Formula & Space group & System & Functional & Remark & Result \\
\hline
defect chalcopyrite zinc thiogallate & #82 & H interstitial & hybrid DFT (HSE06) & - & transition level above valence band (+1/-1) 2.65 eV; transition level below conduction band (+1/-1) 0.89 eV \\
stannite Cu2ZnSiTe4 & I-42m & Si on Zn's site & hybrid DFT (HSE06) & - & transition level above valence band (+2/+1) 0.21 eV; transition level below conduction band (+2/+1) 0.93 eV; transition level above valence band (+1/0) 0.45 eV; transition level below conduction band (+1/0) 0.69 eV \\
monoclinic ZrO2 & P21/c & Ga on Zr's site next to Si on Zr's site & PBE0 & the host may rearrange around Ga_Zr–Si_Zr(+1); the host may rearrange around Ga_Zr–Si_Zr(+2); a level of Ga_Zr–Si_Zr may be missing & transition level above valence band (+2/+1) 0.68 eV \\
Y3InO6 & R-3 & interstitial In & hybrid DFT (HSE06) & - & transition level above valence band (+3/+1) 3.33 eV; transition level below conduction band (+3/+1) 1.87 eV; transition level above valence band (+1/-1) 3.64 eV; transition level below conduction band (+1/-1) 1.56 eV; transition level above valence band (-1/-2) 4.20 eV; transition level below conduction band (-1/-2) 1.00 eV \\